{"compound": "alpha-BaAl₂Ge₂", "method": "r2SCAN+rVV10", "net moment [μB/formula unit]": 0.00}